orthorhombic SrMnZr₂N₄ [Cmcm]
functional: r2SCAN
field gradient Vzz (Sr): -5.38 ×10²¹ V/m²
field gradient's asymmetry (Sr): 0.08
quadrupole coupling size (Sr): 39.7 MHz
highest NQR line (Sr): 6.61 MHz
field gradient Vzz (Mn): 2.36 ×10²¹ V/m²
field gradient's asymmetry (Mn): 0.97

LaMg3Pt2 [Immm]
functional: r2SCAN
field gradient Vzz (La): 9.20 ×10²¹ V/m²
field gradient's asymmetry (La): 0.23
quadrupole coupling size (La): 45.8 MHz
highest NQR line (La): 9.76 MHz